DFT results

BeTe₄Zn₃ (P4̄3m); r²SCAN+rVV10; B 54.2 GPa
LiSbO₃ (lithium metaantimonate) (Pnna), T = 300 K; DFT (r2SCAN); phonon frequency below which 50% of the heat is carried 66 1/cm; phonon frequency below which 90% of the heat is carried 196 1/cm
SrPdCu2Ga (Imm2); DFT (r2SCAN); Drude plasma frequency 5.00 eV; Fermi velocity vF (rms) 6.02 ×10⁵ m/s; bulk resistivity × electron mean free path 12.9 ×10⁻¹⁶ Ω m²; lowest plasma frequency ωp 3.88 eV; largest principal value of ωp 5.70 eV; resistivity scaling figure of merit ρλ for the best axis 10.3 ×10⁻¹⁶ Ω m²
cubic Pb2ScTaO6 (Fm-3m); DFT (r2SCAN) (remark: with spin-orbit coupling); energy above the lowest-energy combination of other phases 50 meV/atom
O₅Pb₃Sn (P2₁), neutral O monovacancy (V_O); r²SCAN+rVV10; change in total cell magnetization due to one vacancy 0.00 μ_B
Sm(IO₃)₃·2H₂O (P1̄); r²SCAN+rVV10 shifted to the HSE06 gap; refractive index at 589 nm for light polarized at 12° to b 1.93; principal refractive index at 589 nm (44° from a) 1.97; refractive index (589 nm, 15° from c) 2.00
In₂Sb₄SnZn (I4̄2m); r²SCAN + SOC (remark: The undoped crystal's own electrons and holes change the coefficient by 10 μV/K or more up to 10¹⁹ per cm³ at 300 K, up to 10¹⁹ at 600 K and up to 10²⁰ at 900 K, and the second set's often at heavier doping and lower temperature too. Those values, of which some even have their sign reversed, hang on the gap, and on giving electrons and holes the same relaxation time. r2SCAN usually makes a gap too narrow. HSE06 gives these bands a gap of 0.22 eV); ratio of a-axis electrical conductivity to relaxation time at 300 K without doping 0.34 ×10¹⁸ per Ω m s; ratio of a-axis electrical conductivity to relaxation time at 600 K without doping 1.2 ×10¹⁸ per Ω m s; ratio of a-axis electrical conductivity to relaxation time at 900 K without doping 2.9 ×10¹⁸ per Ω m s; c-axis electrical conductivity per relaxation time σ/τ of the undoped material at 300 K 0.30 ×10¹⁸ per Ω m s; c-axis electrical conductivity per relaxation time σ/τ of the undoped material at 600 K 1.0 ×10¹⁸ per Ω m s; c-axis electrical conductivity per relaxation time σ/τ of the undoped material at 900 K 2.5 ×10¹⁸ per Ω m s
CuNi₂Ti (I4̄m2); DFT (PBEsol); lowest q = 0 optical phonon frequency ν_opt (minus sign if imaginary) 186.8 1/cm; basal-plane resistivity due to electron-phonon scattering at 300 K 8.482 μΩ cm; c-axis electron-phonon resistivity at 300 K 15.19 μΩ cm; λe-ph 0.152; conduction-electron mean free path at 300 K 14.43 nm
O₃Sr₄ (P4/nmm); DFT (r2SCAN); density 4.38 g/cm³; energy above the lowest-energy combination of other phases 42 meV/atom; energy of cohesion 4.75 eV per atom; DOS(EF) 0.06 per eV per atom
Cs₂Te₅ (Cmcm); r²SCAN+rVV10 shifted to the HSE06 gap; index of refraction along a at a wavelength of 589 nm 4.44; refractive index nb at 589 nm 2.38; refractive index for 589 nm light polarised parallel to the c-axis 4.54
F₄LaLu₃S₄ (Imm2); DFT (r2SCAN); average electron effective mass 0.43 m₀
Mn₃O₁₄Sb₃Y₂ (C2/m); r²SCAN+U and HSE06 (remark: has imaginary modes); ion-clamped dielectric constant 4.03; refractive index 2.01; birefringence magnitude 0.061; below-gap reflectance 0.112; electronic polarizability volume 31.7 Å³ per formula unit; maximum polar-mode LO frequency ωLO 787 1/cm
CaTeO₃ (calcium tellurite) (Pnma); r²SCAN shifted to the HSE06 gap; index of refraction along a at a wavelength of 589 nm 1.91; refractive index nb at 589 nm 2.05; refractive index for 589 nm light polarised parallel to the c-axis 2.06
Hf₂IrNZr (Cmcm); DFT (r2SCAN); C44 76.2 GPa; C55 125 GPa; C66 121 GPa
LaNiPtSb₂ (P4/nmm); DFT (r2SCAN); absorption cross section per unit volume of a small sphere in water from 400 to 700 nm 17 μm²/μm³; absorption cross section per unit volume of a small sphere in water from 700 to 1350 nm 6.6 μm²/μm³
AuCu₄ (Immm), neutral Cu monovacancy (V_Cu) (next to 4 Au and 8 Cu), 35 atoms per supercell; DFT (PBEsol); average DOS within approximately ±0.4 eV of the Fermi level 0.300 states/eV per atom
Mg2TiPd3 (P4/mmm); DFT (r2SCAN); C11 106 GPa; C12 95.6 GPa; C13 98.7 GPa; C33 126 GPa; C44 56.7 GPa; C66 59.1 GPa
CdCsGdTe₃ (Cmcm); r²SCAN+rVV10; site-averaged Gd spin moment (incl. induced contributions) 7 μ_B
BiNa₂SbSe₄ (I4̄m2); r²SCAN+rVV10 shifted to the HSE06 gap; theoretical blueshift of the absorption onset from the bandgap 0.09 eV; direct absorption onset at α = 10 μm⁻¹ 0.47 eV; direct-transition absorption coefficient α(589 nm) 46 per μm; ideal solar cell efficiency for a 0.5 μm thick absorber with direct absorption only 6.5 %
BaPb2Se3 (Immm); r²SCAN+rVV10; energy above the convex hull 17 meV/atom; energy of cohesion 3.98 eV per atom; density 6.97 g/cm³; formation energy per atom including spin-orbit coupling -1.153 eV per atom
Hg₅Se₂Te₃ (I4̄m2); DFT (PBEsol); G_VRH 13.59 GPa; modulus of elasticity (Hill average) 37.06 GPa; C11 69.96 GPa; C12 27.42 GPa; C13 39.84 GPa; C33 53.40 GPa
orthorhombic zinc silicon nitride; DFT (r2SCAN); electronic dielectric permittivity εel (r2SCAN meta-GGA) 4.79
Ir₄Mg₅Sn (C2/m); DFT (r2SCAN); formation energy per atom -0.34 eV per atom
Ag3MnP2O8 (P-1); r²SCAN+rVV10; largest on-site spin moment 3.445 μ_B